DFT results

La11Cu4In9 (Cmmm); r²SCAN+rVV10; shear elastic modulus 26 GPa; tensile modulus 68 GPa
ScZrSe2 (No. 44); r²SCAN; shear elastic modulus 68.1 GPa; tensile modulus 168 GPa; Poisson ratio (ν) 0.23; ρ_calc 6.00 g/cc; incompressibility K 104 GPa; elastic anisotropy index Aᵁ 0.15
C14H32I4P2Se2 (No. 2); r²SCAN+rVV10; shear elastic modulus 5.5 GPa; tensile modulus 14.0 GPa; Poisson ratio (ν) 0.28; ρ_calc 2.44 g/cc; incompressibility K 10.2 GPa; elastic anisotropy index Aᵁ 1.1
AgNb2F12 (P-1); r²SCAN+rVV10; shear elastic modulus 12 GPa; tensile modulus 30 GPa
GaHfTe (No. 129); r²SCAN; shear elastic modulus 59.2 GPa; tensile modulus 146 GPa; Poisson ratio (ν) 0.24; ρ_calc 9.70 g/cc; incompressibility K 90.5 GPa; elastic anisotropy index Aᵁ 0.65
Zr4TaC4 (No. 87); r²SCAN; shear elastic modulus 128 GPa; tensile modulus 318 GPa; Poisson ratio (ν) 0.24; ρ_calc 7.81 g/cc; incompressibility K 203 GPa; elastic anisotropy index Aᵁ 0.14
ordered Sr0.5Ca0.5PdIn2 (No. 38); r²SCAN; shear elastic modulus 28.1 GPa; tensile modulus 72.9 GPa; Poisson ratio (ν) 0.30; ρ_calc 7.02 g/cc; incompressibility K 58.4 GPa; elastic anisotropy index Aᵁ 0.67
Y3Ru2Ga4 (C2/m); r²SCAN; shear elastic modulus 40.3 GPa; tensile modulus 106 GPa; Poisson ratio (ν) 0.31; ρ_calc 6.89 g/cc; incompressibility K 92.2 GPa; elastic anisotropy index Aᵁ 1.4
BaSb2P (C2/m); r²SCAN+rVV10; shear elastic modulus 19.7 GPa; tensile modulus 50.2 GPa; Poisson ratio (ν) 0.27; ρ_calc 5.35 g/cc; incompressibility K 36.6 GPa; elastic anisotropy index Aᵁ 0.87
SrIrSiN (No. 129); r²SCAN; shear elastic modulus 68.7 GPa; tensile modulus 176 GPa; Poisson ratio (ν) 0.28; ρ_calc 7.89 g/cc; incompressibility K 132 GPa; elastic anisotropy index Aᵁ 0.26
C16H36Ag2N8O8 (P-1); r²SCAN+rVV10; shear elastic modulus 7.3 GPa; tensile modulus 19.4 GPa; Poisson ratio (ν) 0.32; ρ_calc 2.03 g/cc; incompressibility K 15.8 GPa; elastic anisotropy index Aᵁ 2.0
Mg2Rh3In (No. 65); r²SCAN; shear elastic modulus 75.4 GPa; tensile modulus 193 GPa; Poisson ratio (ν) 0.28; ρ_calc 8.52 g/cc; incompressibility K 144 GPa; elastic anisotropy index Aᵁ 0.24
Nb3Rh2Ir3 (No. 47); r²SCAN; shear elastic modulus 128 GPa; tensile modulus 333 GPa; Poisson ratio (ν) 0.30; ρ_calc 14.4 g/cc; incompressibility K 278 GPa; elastic anisotropy index Aᵁ 0.27
BiF3 (No. 62); r²SCAN; shear elastic modulus 33.5 GPa; tensile modulus 85.0 GPa; Poisson ratio (ν) 0.27; ρ_calc 7.94 g/cc; incompressibility K 41.1 GPa; elastic anisotropy index Aᵁ 3.8; vs experiment: BiF3 (phase not stated): density 8.25 g/cm³ (293 K)
ScTa3C4 (No. 65); r²SCAN; shear elastic modulus 222 GPa; tensile modulus 533 GPa; Poisson ratio (ν) 0.20; ρ_calc 11.7 g/cc; incompressibility K 296 GPa; elastic anisotropy index Aᵁ 0.09
CaPt3Si2 (No. 12); r²SCAN; shear elastic modulus 51.2 GPa; tensile modulus 137 GPa; Poisson ratio (ν) 0.34; ρ_calc 10.8 g/cc; incompressibility K 141 GPa; elastic anisotropy index Aᵁ 0.67
Zn2(SO3)(SO4) (P-1); r²SCAN; shear elastic modulus 25.8 GPa; tensile modulus 68.8 GPa; Poisson ratio (ν) 0.33; ρ_calc 3.73 g/cc; incompressibility K 61.9 GPa; elastic anisotropy index Aᵁ 2.0
Ca6Si2O (P21/c); r²SCAN; shear elastic modulus 30.8 GPa; tensile modulus 72.0 GPa; Poisson ratio (ν) 0.17; ρ_calc 2.32 g/cc; incompressibility K 34.3 GPa; elastic anisotropy index Aᵁ 0.45
PtCuAgAu (P4mm); r²SCAN; shear elastic modulus 45.1 GPa; tensile modulus 124 GPa; Poisson ratio (ν) 0.37; ρ_calc 15.2 g/cc; incompressibility K 162 GPa; elastic anisotropy index Aᵁ 0.86
HfTiPdAg (No. 99); r²SCAN; shear elastic modulus 62.2 GPa; tensile modulus 161 GPa; Poisson ratio (ν) 0.29; ρ_calc 10.5 g/cc; incompressibility K 130 GPa; elastic anisotropy index Aᵁ 0.94
WRhB (No. 63); r²SCAN; shear elastic modulus 139 GPa; tensile modulus 364 GPa; Poisson ratio (ν) 0.31; ρ_calc 14.2 g/cc; incompressibility K 314 GPa; elastic anisotropy index Aᵁ 1.6
LiHg2InS4 (No. 121); r²SCAN+rVV10; shear elastic modulus 15 GPa; tensile modulus 40 GPa
Pt2AuTe3 (No. 164); r²SCAN; shear elastic modulus 20.5 GPa; tensile modulus 55.9 GPa; Poisson ratio (ν) 0.36; ρ_calc 11.3 g/cc; incompressibility K 66.1 GPa; elastic anisotropy index Aᵁ 1.3
kröhnkite (Na2Cu(SO4)2·2H2O); r²SCAN; shear elastic modulus 25.6 GPa; tensile modulus 64.6 GPa; Poisson ratio (ν) 0.26; ρ_calc 2.94 g/cc; incompressibility K 44.9 GPa; elastic anisotropy index Aᵁ 0.26; vs experiment: density 2.913 g/cm³ (kröhnkite)
WMoO6 (Pc); r²SCAN; shear elastic modulus 41 GPa; tensile modulus 93 GPa
K3HTe (No. 221); r²SCAN; shear elastic modulus 13 GPa; tensile modulus 31 GPa
CaPdGe2 (No. 63); r²SCAN; shear elastic modulus 28.0 GPa; tensile modulus 75.2 GPa; Poisson ratio (ν) 0.34; ρ_calc 6.01 g/cc; incompressibility K 76.1 GPa; elastic anisotropy index Aᵁ 0.67
Zr6CO2 (No. 162); r²SCAN; shear elastic modulus 68.0 GPa; tensile modulus 180 GPa; Poisson ratio (ν) 0.32; ρ_calc 6.71 g/cc; incompressibility K 166 GPa; elastic anisotropy index Aᵁ 0.55
Y2Au3Cd3 (No. 160); r²SCAN; shear elastic modulus 16 GPa; tensile modulus 45 GPa
Zr2Ru (No. 123); r²SCAN; shear elastic modulus 69.3 GPa; tensile modulus 178 GPa; Poisson ratio (ν) 0.29; ρ_calc 8.20 g/cc; incompressibility K 139 GPa; elastic anisotropy index Aᵁ 0.28
KIrZnH6 (P312); r²SCAN; shear elastic modulus 15.7 GPa; tensile modulus 41.7 GPa; Poisson ratio (ν) 0.33; ρ_calc 4.68 g/cc; incompressibility K 37.1 GPa; elastic anisotropy index Aᵁ 2.6
TiTaSi2Sb2 (No. 99); r²SCAN; shear elastic modulus 103 GPa; tensile modulus 246 GPa; Poisson ratio (ν) 0.19; ρ_calc 8.12 g/cc; incompressibility K 131 GPa; elastic anisotropy index Aᵁ 0.16